compound & space group & method & result \\
\hline
Ag$_4$SiTe$_5$ & No. 79 & r2SCAN+rVV10 & spectral reflectance R(λ) at 450 nm 34 %; spectral reflectance R(λ) at 550 nm 34 %; spectral reflectance R(λ) at 633 nm 37 %; spectral reflectance R(λ) at 650 nm 38 % \\
Ca$_3$CoMnO$_6$ & No. 167 & PBEsol & reflectance R at λ = 589 nm 18.20 %; index of refraction at 589 nm 2.469; optical constant k at λ = 589 nm 0.200; index of refraction at 193 nm 1.908; optical constant k at λ = 193 nm 1.058 \\
C13H9AgN4O3 & Cc & r2SCAN+rVV10 & E above hull 376 meV/atom; atomisation energy per atom 5.10 eV/atom; crystal density 2.14 g/cm³ \\
C3H16F7N & P63 & r2SCAN+rVV10 & number of 2p electrons per carbon atom in filled states 3.2; mean energy of the filled carbon 2p states measured from the valence band edge -1.77 eV; number of 1s electrons per hydrogen atom in filled states 0.6; mean energy of the filled hydrogen 1s states measured from the valence band edge -3.54 eV; number of 2p electrons per nitrogen atom in filled states 3.8; mean energy of the filled nitrogen 2p states measured from the valence band edge -5.07 eV \\